Calculated properties

At the r2SCAN+U+rVV10 level, vacancy-ordered double perovskite CrCs2I6 shows an energy above the ground-state hull of 43 meV/atom, a Fermi-level density of states of 0.87 per eV per atom, a band-structure Sommerfeld coefficient γ_band of 18.45 mJ/(mol K²), a density of 4.95 g/cm^3 and an E_form (SOC) of -1.048 eV per atom.

At the r2SCAN, harmonic, at constant volume level, MnCd6O8 (space group Fm-3m, cubic) shows a Cv (r2SCAN, harmonic, T = 298 K) of 315 J/(mol K).

At the r2SCAN meta-GGA level, Nb4BiSe8 (space group Imm2, orthorhombic) shows an energy above the ground-state hull of 98 meV/atom, an atomisation energy per atom of 4.54 eV per atom, a Fermi-level density of states of 0.38 per eV per atom, a band-structure Sommerfeld coefficient γ_band of 11.6 mJ/(mol K²), a density of 6.45 g/cm^3 and an E_form (SOC) of -0.818 eV per atom.

According to r2SCAN meta-GGA, Y2P4O13 (space group C222_1, orthorhombic) has a heat capacity at 50 K and constant volume of 51 J/(mol K), a heat capacity at 100 K and constant volume of 129 J/(mol K), a heat capacity at 200 K and constant volume of 236 J/(mol K), a heat capacity at 298 K and constant volume of 302 J/(mol K), a heat capacity at 600 K and constant volume of 403 J/(mol K) and a heat capacity at 1000 K and constant volume of 445 J/(mol K).

At the r2SCAN meta-GGA level, Ni3MnLa2As4 (space group P-4m2, tetragonal) shows an energy above the ground-state hull of 36 meV/atom, an atomisation energy per atom of 4.57 eV per atom, a Fermi-level density of states of 0.38 per eV per atom, a band-structure Sommerfeld coefficient γ_band of 9.0 mJ/(mol K²) and a density of 7.59 g/cm^3.

At the r2SCAN meta-GGA level, ordered AgGaSe1.5S0.5 (space group C2, monoclinic) shows a lattice vibrational entropy at 50 K of 29.6 J/(mol K), a lattice vibrational entropy at 100 K of 66.4 J/(mol K), a lattice vibrational entropy at 200 K of 121.2 J/(mol K), a lattice vibrational entropy at 298 K of 157.6 J/(mol K), a lattice vibrational entropy at 600 K of 225.2 J/(mol K) and a lattice vibrational entropy at 1000 K of 275.6 J/(mol K).

According to PBEsol+DMFT, V2HfC (space group Cmmm, orthorhombic) has an electronic specific-heat coefficient γ of 8.184 mJ/(mol K²).

According to r2SCAN+rVV10, UIn3Sc3Te8 (space group R-3m, rhombohedral) has an energy above the ground-state hull of 54 meV/atom, an atomisation energy per atom of 4.08 eV per atom, a Fermi-level density of states of 0.24 per eV per atom, a band-structure Sommerfeld coefficient γ_band of 8.5 mJ/(mol K²), a density of 6.03 g/cm^3 and an E_form (SOC) of -0.964 eV per atom.

At the r2SCAN+rVV10 level, KAs4O6Br (space group P6/mmm, hexagonal) shows a heat capacity at 50 K and constant volume of 76 J/(mol K), a heat capacity at 100 K and constant volume of 137 J/(mol K), a heat capacity at 200 K and constant volume of 200 J/(mol K), a heat capacity at 298 K and constant volume of 238 J/(mol K), a heat capacity at 600 K and constant volume of 280 J/(mol K) and a heat capacity at 1000 K and constant volume of 292 J/(mol K).

According to PBEsol, harmonic, at constant volume, AuSc2 (space group Pnma, orthorhombic) (element: Au) has a PBEsol harmonic phonon heat capacity CV at 298 K of 71.1 J/(mol K).

At the DFT (PBEsol) level, Al4Cu (space group I4/mmm, tetragonal) shows a lowest Γ-point phonon frequency excluding acoustic modes (imaginary reported as negative) of 84.98 cm⁻¹, a linear CTE α_avg (300 K) of 17.99 ppm/K, a Grüneisen constant γ at 300 K of 2.034, a heat capacity at 300 K under constant pressure of 119.20 J/(mol K) and an entropy S at T = 298.15 K of 140.80 J/(mol K).

According to r2SCAN meta-GGA, Sc2IrO6 (space group P42/mnm) has a heat capacity at 50 K and constant volume of 18.0 J/(mol K), a heat capacity at 100 K and constant volume of 60.3 J/(mol K), a heat capacity at 200 K and constant volume of 131.4 J/(mol K), a heat capacity at 298 K and constant volume of 169.2 J/(mol K), a heat capacity at 600 K and constant volume of 207.9 J/(mol K) and a heat capacity at 1000 K and constant volume of 217.8 J/(mol K).